Calculated properties

At the r²SCAN+SOC level, Ag2HgSiS2Se2 (space group Fmm2, No. 42) shows a unit-cell volume (Z = 4) of 769.3 Å³.

At the r2SCAN level, Sr2FeMoO6 (space group I4/m) shows a unit-cell volume of 245.0 Å³ and a number of formula units Z of 2.

At the PET-OMAD-S (machine-learned potential) level, YGaAl2N4 (space group Cm, No. 8) shows a unit-cell volume of 199.0 Å³ and a number of formula units Z of 2.

At the r2SCAN level, FeCo5Ni6 (space group Immm, No. 71) shows a unit-cell volume (24 atoms) of 257.3 Å³.

At the r2SCAN level, hexagonal praseodymium hydroxide shows a unit-cell volume (Z = 2) of 137.3 Å³ and a volume per atom of 9.810 Å³.

At the r²SCAN-L level, Ca2MgS3 (space group Cc, No. 9) shows a unit-cell volume (Z = 4) of 659.2 Å³.

At the r2SCAN level, Nb5Ir (space group Cmmm) shows a unit-cell volume of 206.3 Å³ and a number of formula units Z of 2.

According to HSE06, La3InO6 (space group Cmc21, No. 36) has a unit-cell volume (40 atoms) of 654.4 Å³.

According to r2SCAN, Lu3ScCr6O24 (space group C2, No. 5) has a unit-cell volume of 891.5 Å³ and a number of atoms in the cell of 68.

At the r2SCAN level, Sc2Mg (space group I4/mmm, No. 139) shows a unit-cell volume (Z = 2) of 144.6 Å³ and a volume per atom of 24.10 Å³.

According to PET-MAD-S 1.6 (machine-learned potential), CGe2Pb3Si2 (space group Cm, No. 8) has a unit-cell volume of 396.8 Å³ and a number of formula units Z of 2.

According to PBEsol, CaPtCdSn (space group Amm2, No. 38) has a unit-cell volume (Z = 4) of 350.7 Å³ and a volume per atom of 21.92 Å³.

According to MACE-MPA-0+D3(BJ) (machine-learned potential), SnLaBiPbO6 (space group R3, No. 146) has a unit-cell volume (hexagonal axes, Z = 6) of 959.9 Å³ and a volume per atom of 16.00 Å³.

At the r²SCAN+rVV10 level, Cs2ZnBe2Te4 (space group Ibam) shows a unit-cell volume of 1138 Å³, a number of formula units Z of 4 and a volume per atom of 31.61 Å³.

According to r²SCAN+rVV10, Sr9C28O6 (space group P312, No. 149) has a unit-cell volume of 515.1 Å³, a number of atoms in the cell of 43 and a volume per atom of 11.98 Å³.

At the r2SCAN level, Rb2KTlI4 (space group P2/m, No. 10) shows a unit-cell volume (Z = 1) of 379.1 Å³ and a volume per atom of 47.38 Å³.

At the HSE06 level, SrLaPSe (space group P4/mmm, No. 123) shows a unit-cell volume of 115.8 Å³ and a number of atoms in the cell of 4.

According to r²SCAN+rVV10, YNi2Be2 (space group I4/mmm, No. 139) has a unit-cell volume of 130.5 Å³ and a number of formula units Z of 2.

According to r2SCAN, NiAlGe2 (space group Cmmm) has a unit-cell volume (Z = 40) of 2797 Å³.

According to r²SCAN0, VGaF3 (space group Pm-3m, No. 221) has a unit-cell volume of 69.81 Å³, a number of formula units Z of 1 and a volume per atom of 13.96 Å³.

At the SevenNet-l3i5 (machine-learned potential) level, pyrochlore-type scandium disilicate shows a unit-cell volume of 823.3 Å³ and a number of atoms in the cell of 88.

At the SG4 level, Pd3Si (space group Pm-3m, No. 221) shows a unit-cell volume of 55.49 Å³, a number of atoms in the cell of 4 and a volume per atom of 13.87 Å³.

According to HSE06+D3, defect chalcopyrite cadmium thioaluminate has a unit-cell volume of 305.1 Å³, a number of formula units Z of 2 and a volume per atom of 21.79 Å³.

According to PET-MAD-S 1.6 (machine-learned potential), Rh6Al6SiGe2 (space group R-3, No. 148) has a unit-cell volume (hexagonal axes) of 679.5 Å³ and a number of formula units Z of 3.